{"formula": "Ga6Se", "sg": "Pmna", "xc": "r2SCAN", "conventional cell volume [Å³]": 687.7, "number of atoms in the cell": 28, "volume per atom [Å³]": 24.56}